## Na$_{3}$BiSiO$_{4}$(CO$_{3}$) (P2$_{1}$/m, #11)
DFT-r2SCAN results
cell volume V (26 atoms): 340.3 Å³
volume per atom: 13.09 Å³